First-principles data

r2SCAN meta-GGA run on W2MoTe6 (P3m1) (remark: signs depend on the cell's orientation) finished: second-order nonlinear coefficient d22 = 7.27 pm/V, second-order nonlinear coefficient d33 = 3.67 pm/V, second-order nonlinear coefficient d31 = -1.08 pm/V
r2SCAN meta-GGA run on alpha-eucryptite (LiAlSiO4) (R3) (remark: signs depend on the cell's orientation) finished: second-order nonlinear coefficient d22 = 0.02 pm/V, second-order nonlinear coefficient d33 = -0.01 pm/V, second-order nonlinear coefficient d31 = 0.01 pm/V, second-order nonlinear coefficient d11 = 0.00 pm/V
r2SCAN meta-GGA run on Lu3Y13O24 (P1) (remark: signs depend on the cell's orientation) finished: second-order nonlinear coefficient d23 = 0.07 pm/V, second-order nonlinear coefficient d22 = -0.07 pm/V, second-order nonlinear coefficient d11 = -0.06 pm/V, second-order nonlinear coefficient d12 = 0.04 pm/V, second-order nonlinear coefficient d14 = 0.02 pm/V, second-order nonlinear coefficient d31 = -0.02 pm/V
r2SCAN meta-GGA run on AlPO4 (C2) (remark: signs depend on the cell's orientation) finished: second-order nonlinear coefficient d22 = 0.12 pm/V, second-order nonlinear coefficient d16 = -0.10 pm/V, second-order nonlinear coefficient d23 = -0.05 pm/V, second-order nonlinear coefficient d14 = 0.03 pm/V
r2SCAN meta-GGA run on Ca5TiN4F2 (Amm2) (remark: signs depend on the cell's orientation) finished: second-order nonlinear coefficient d32 = -12.3 pm/V, second-order nonlinear coefficient d31 = 8.60 pm/V, second-order nonlinear coefficient d33 = 6.12 pm/V
r2SCAN meta-GGA run on La3AsS6 (Cmc21) (remark: signs depend on the cell's orientation) finished: second-order nonlinear coefficient d33 = -66.5 pm/V, second-order nonlinear coefficient d32 = -4.98 pm/V, second-order nonlinear coefficient d31 = 3.38 pm/V
r2SCAN meta-GGA run on YAgSe2 (P212121) (remark: signs depend on the cell's orientation) finished: second-order nonlinear coefficient d14 = -0.76 pm/V
r2SCAN meta-GGA run on AgGaGeSe4 (I-4) (remark: signs depend on the cell's orientation) finished: second-order nonlinear coefficient d14 = -48.0 pm/V, second-order nonlinear coefficient d31 = 6.55 pm/V
r2SCAN meta-GGA run on ZnH4C4O4 (C2) (remark: signs depend on the cell's orientation) finished: second-order nonlinear coefficient d16 = 0.82 pm/V, second-order nonlinear coefficient d23 = -0.67 pm/V, second-order nonlinear coefficient d22 = -0.50 pm/V, second-order nonlinear coefficient d14 = 0.25 pm/V
r2SCAN meta-GGA run on Ag2GeS3 (Cc) (remark: signs depend on the cell's orientation) finished: second-order nonlinear coefficient d32 = -50.2 pm/V, second-order nonlinear coefficient d12 = 50.2 pm/V, second-order nonlinear coefficient d31 = -16.9 pm/V, second-order nonlinear coefficient d13 = 13.6 pm/V, second-order nonlinear coefficient d33 = -13.2 pm/V, second-order nonlinear coefficient d11 = -10.2 pm/V
r2SCAN meta-GGA run on Zn2GeSe4 (I-42m) (remark: signs depend on the cell's orientation) finished: second-order nonlinear coefficient d14 = -42.3 pm/V
r2SCAN meta-GGA run on zinc-blende AlAs (remark: signs depend on the cell's orientation) finished: second-order nonlinear coefficient d14 = 26.3 pm/V
r2SCAN meta-GGA run on CsSbClF3 (I-42m) (remark: signs depend on the cell's orientation) finished: second-order nonlinear coefficient d14 = -0.11 pm/V
r2SCAN meta-GGA run on BaSrNF (R3m) (remark: signs depend on the cell's orientation) finished: second-order nonlinear coefficient d22 = -48.6 pm/V, second-order nonlinear coefficient d31 = -27.3 pm/V, second-order nonlinear coefficient d33 = -2.11 pm/V
r2SCAN meta-GGA run on ZnGaAlTe4 (I-4) (remark: signs depend on the cell's orientation) finished: second-order nonlinear coefficient d14 = 71.5 pm/V, second-order nonlinear coefficient d31 = -8.37 pm/V
r2SCAN meta-GGA run on Ba3SrN2F2 (Cm) (remark: signs depend on the cell's orientation) finished: second-order nonlinear coefficient d33 = 20.9 pm/V, second-order nonlinear coefficient d32 = -12.6 pm/V, second-order nonlinear coefficient d11 = -9.46 pm/V, second-order nonlinear coefficient d13 = 8.53 pm/V, second-order nonlinear coefficient d12 = 7.16 pm/V, second-order nonlinear coefficient d31 = -3.57 pm/V